First-principles data

Ba4Sr2Lu3Bi3O18 (space group Cm)
functional: r2SCAN, of the electrons alone, at long wavelengths
birefringence: 0.016
refractive index: 2.130